Calculations on monoclinic CdH$_{2}$Cl$_{2}$ in C2/m, #12 with r²SCAN+rVV10 shifted to the HSE06 gap yield a refractive index in the long-wavelength limit of 1.68, an ion-clamped dielectric constant of 2.83, a 589 nm refractive index of 1.71, a long-wavelength birefringence of 0.059, an optical birefringence at 589 nm of 0.062 and a ν$_{d}$ of 39.